crystal & space group & method & result \\
\hline
SnCa$_{6}$O$_{8}$ & Fm$\bar{3}$m, #225 & MS1 & conventional cell volume 887.1 Å³; number of formula units Z 4; volume per atom 14.79 Å³ \\
Hf$_{2}$SiN$_{4}$ & Imma, #74 & MACE-MPA-0 (machine-learned potential) & conventional cell volume (Z = 4) 326.1 Å³; volume per atom 11.65 Å³ \\